At the HSE06 level, the V 2p3/2 XPS peak of Zn3V2O8 (zinc orthovanadate) [#64] shows an EB measured from E_VBM of 514.14 eV.